Simulation summary

Within an NMR calculation (GIPAW in PBEsol, calibrated on measured shifts), dolomite CaMg(CO3)2 (R-3) (element: C) is found to have a mean δ(¹³C) of 168 ppm.